Simulation summary

| Crystal | Space group | Functional | Result |
|---|---|---|---|
| SrAg2GaSi | I4mm | PBEsol | unit cell volume (10 atoms) 203.4 Å³ |
| Pt2ZrTiS4Se4 | C2/m | BEEF-vdW | unit cell volume 559.7 Å³; number of formula units Z 2 |
| Hg7In5 | C2/m | r2SCAN | unit cell volume (24 atoms) 628.6 Å³ |
| Na6O(SO4)2 | Fm-3m | r2SCAN | unit cell volume (Z = 4) 892.2 Å³ |
| WMoCSi | P3m1 | r2SCAN | unit cell volume (4 atoms) 50.06 Å³ |
| Ta2Ru | P-3m1 | SevenNet-l3i5 (machine-learned potential) | unit cell volume (Z = 2) 100.4 Å³ |
| Ge3N4 | I-43d | PBEsol | unit cell volume (28 atoms) 316.0 Å³ |
| La4InTe3 | Pm-3m | r2SCAN+rVV10 | unit cell volume 272.7 Å³; number of formula units Z 1 |
| BaAu2In | R-3m | optB88-vdW | unit cell volume (hexagonal axes, Z = 3) 332.9 Å³ |
| NbNiNO | P4/nmm | BEEF-vdW | unit cell volume (8 atoms) 77.33 Å³ |
| RuCoIr | I4mm | PBEsol | unit cell volume (Z = 2) 75.49 Å³ |
| Ag4Ge2S4TeSe | Cm | PET-OMat-S (machine-learned potential) | unit cell volume 600.3 Å³; number of formula units Z 2; volume per atom 25.01 Å³ |